Ga2 O4 Pb1 (space group Ama2) by HSE06 -> HSE06 birefringence at 193 nm 0.339, HSE06 refractive index at 193 nm 2.30